Calculated properties

Q: What does PBEsol+D3 give for BaFCl (P4/nmm)?
A: The volume of the conventional unit cell (6 atoms) is 134.0 Å³.

Task: estimate the LDA result for GaInSeTe (Fmmm).
Answer: volume of the conventional unit cell 835.0 Å³ and number of formula units Z 8

Task: estimate the r2SCAN result for NbSnS2 (P-3m1).
Answer: volume of the conventional unit cell (Z = 2) 171.1 Å³

Q: What does PET-MAD-S 1.6 (machine-learned potential) give for Sn3PbO8 (Cmmm)?
A: The volume of the conventional unit cell (24 atoms) is 301.6 Å³.

Q: What does r2SCAN give for Ga2Pt2NiMnTi2 (P-4m2)?
A: The volume of the conventional unit cell is 114.1 Å³ and the number of formula units Z is 1.

Task: estimate the r2SCAN result for SnGe (C2/m) (remark: doubtful: it relaxed to a cell whose proportions differ from the given one's by over 8%).
Answer: volume of the conventional unit cell (8 atoms) 186.3 Å³ and volume per atom 23.28 Å³

Task: estimate the PBEsol result for Cd2IrLa (Cmcm).
Answer: volume of the conventional unit cell (Z = 4) 353.0 Å³ and volume per atom 22.06 Å³

Q: What does r2SCAN+rVV10 give for Mg6Th4SrK2P6N4S (I4/mmm)?
A: The volume of the conventional unit cell is 1029 Å³ and the number of formula units Z is 2.

Task: estimate the r2SCAN result for GaCdLi (Cmcm).
Answer: volume of the conventional unit cell (Z = 4) 210.8 Å³ and volume per atom 17.57 Å³

Q: What does r2SCAN give for NpRb2O5 (P4/mmm)?
A: The volume of the conventional unit cell (8 atoms) is 171.3 Å³.

Task: estimate the r2SCAN result for VPd3 (P63/mmc).
Answer: volume of the conventional unit cell (8 atoms) 116.2 Å³

Task: estimate the MACE-MPA-0 (machine-learned potential) result for Ni3PtFe (Cm).
Answer: volume of the conventional unit cell 124.1 Å³, number of formula units Z 2 and volume per atom 12.41 Å³

Task: estimate the optB88-vdW result for CdGePBi (I212121).
Answer: volume of the conventional unit cell 462.0 Å³ and number of atoms in the cell 16

Q: What does r2SCAN give for In2PdIrBa (P4/nmm)?
A: The volume of the conventional unit cell (Z = 2) is 241.4 Å³ and the volume per atom is 24.14 Å³.

Q: What does r2SCAN give for InBa2F7 (C2/c)?
A: The volume of the conventional unit cell (Z = 8) is 1319 Å³.

Task: estimate the PBE result for iron (Fe) (Fm-3m) (remark: doubtful).
Answer: volume of the conventional unit cell (4 atoms) 41.06 Å³ and volume per atom 10.27 Å³

Task: estimate the r2SCAN result for Al4GaNi3Si (P3m1).
Answer: volume of the conventional unit cell (9 atoms) 130.1 Å³

Q: What does rSCAN give for Pt3Mo (Pm-3m)?
A: The volume of the conventional unit cell is 61.76 Å³ and the number of formula units Z is 1.

Q: What does r2SCAN give for Ru4Hf3Ge4 (Immm)?
A: The volume of the conventional unit cell is 357.3 Å³ and the number of formula units Z is 2.

Task: estimate the r2SCAN+rVV10 result for Zr4HfN4 (I4/m).
Answer: volume of the conventional unit cell 238.5 Å³ and number of atoms in the cell 18

Task: estimate the PBEsol result for L12 titanium trialuminide.
Answer: volume of the conventional unit cell (Z = 1) 61.73 Å³ and volume per atom 15.43 Å³

Task: estimate the r2SCAN result for Zr3Sc7Na3S15 (Cm).
Answer: volume of the conventional unit cell (56 atoms) 1176 Å³

Q: What does PBEsol give for GaIn2N3 (P3m1)?
A: The volume of the conventional unit cell (Z = 2) is 169.3 Å³.

Task: estimate the PBE result for bcc tungsten.
Answer: volume of the conventional unit cell 32.04 Å³ and number of atoms in the cell 2